Computed values

GGA-PBEsol predicts that hexagonal TiCoSi [P-62m, no. 189] has a volume of the conventional unit cell (Z = 3) of 113.6 Å³.

GGA-PBEsol predicts that monoclinic HgAlInSe4 [C2, no. 5] has a unit cell volume (14 atoms) of 380.0 Å³.

r2SCAN meta-GGA gives Ag2GeS2Te [Imm2] a cell volume (12 atoms) of 303.4 Å³.

rVV10 gives C2H9N4O4As [Cc] a cell volume V of 740.6 Å³, a number of formula units Z of 4 and a volume per atom of 9.257 Å³.